Computed values

At the r²SCAN level, SrRu₂As₂ (space group I4/mmm, No. 139) shows a volume of the conventional unit cell (10 atoms) of 198.9 Å³.
According to PBE+D3, AlNO₄ (space group I4̄, No. 82) has a cell volume V (Z = 2) of 132.3 Å³.
According to r²SCAN+rVV10, NaLiAgBi (space group Pbam, No. 55) has a cell volume V (Z = 4) of 480.8 Å³.
At the r²SCAN+D3(BJ) level, C2H2N6O4 (space group P21/c) shows a cell volume V of 607.0 Å³ and a number of formula units Z of 4.